First-principles data

At the r²SCAN+rVV10 level, Mo3Bi [I4/mmm, tetragonal] shows a magnetic moment per formula unit of 0.00 μB.
At the r2SCAN meta-GGA level, SrSm2S2F4 [I4/mmm] (remark: 4f moments left out) shows a magnetic moment per formula unit of 0.00 μB.
At the r2SCAN meta-GGA level, Sr2Ir3Be [P6_3/mmc, hexagonal] (remark: the magnetic order is undecided) shows a magnetic moment per formula unit of 0.49 μB.
At the HSE06 hybrid DFT level, Y3ONS2 [C2/m] shows a magnetic moment per formula unit of 0.00 μB.
At the r²SCAN+rVV10 level, orthorhombic perovskite calcium zirconium sulfide shows a magnetic moment per formula unit of 0.00 μB.
According to r2SCAN meta-GGA, Fe3Co4 [Cm, monoclinic] has a magnetic moment per formula unit of 16.06 μB.
According to r2SCAN meta-GGA, FeWS3Se [P3m1, trigonal] (remark: another spin order may be lower) has a magnetic moment per formula unit of 1.90 μB.
According to HSEsol, Ba2OsGaO6 [Fm-3m] (remark: not the ground state) has a magnetic moment per formula unit of 3.0 μB.
At the r2SCAN meta-GGA level, Ba2CuUO6 [I4/m, tetragonal] shows a magnetic moment per formula unit of 0.00 μB.
At the HSE06 hybrid DFT level, Ra2Ge [Pnma, orthorhombic] shows a magnetic moment per formula unit of 0.00 μB.
According to r2SCAN meta-GGA, ScAlO3 (scandium orthoaluminate) [P6_3cm, hexagonal] has a magnetic moment per formula unit of 0.00 μB.
At the r2SCAN meta-GGA level, ScZr6N8 [Fm-3m, cubic] shows a magnetic moment per formula unit of 0.00 μB.
According to r²SCAN+U, MnMo2O4 [Fd-3m, cubic] (remark: the magnetic order is undecided) has a magnetic moment per formula unit of 0.00 μB.
According to r2SCAN meta-GGA, Ni2GaAlS5 [P6_3mc, hexagonal] has a magnetic moment per formula unit of 0.00 μB.
According to r2SCAN meta-GGA, Ca2Zn2TiN4 [C2/m, monoclinic] has a magnetic moment per formula unit of 0.00 μB.
According to rev-vdW-DF2, Pd3Sc2S6 [C2/m, monoclinic] has a magnetic moment per formula unit of 0.00 μB.
At the DFT (PBEsol) level, ζ-Mn2N [Pbcn] (remark: other calculations of this phase find no net moment) shows a magnetic moment per formula unit of 4.03 μB.
According to r2SCAN meta-GGA, Lu2Cr2C3 [C2/m, monoclinic] has a magnetic moment per formula unit of 0.00 μB.
At the r²SCAN+rVV10 level, SnO (tin(II) oxide) [Pca2_1, orthorhombic] shows a magnetic moment per formula unit of 0.00 μB.
At the DFT (PBEsol) level, hexagonal ferrous telluride [P6_3/mmc, hexagonal] (remark: other calculations of this phase find no net moment) shows a magnetic moment per formula unit of 1.50 μB.
At the DFT (PBE) level, CrZn2Te3 [Imm2] (remark: another spin order may be lower) shows a magnetic moment per formula unit of 4.00 μB.
According to HSE06 hybrid DFT, ZnGa2SnP4 [Pmm2] has a magnetic moment per formula unit of 0.00 μB.
According to HSE06 hybrid DFT, GaSiO3 [P1] has a magnetic moment per formula unit of 0.00 μB.
At the r²SCAN+D4 level, (C4H6O4)(Br2) [P-1, triclinic] shows a magnetic moment per formula unit of 0.00 μB.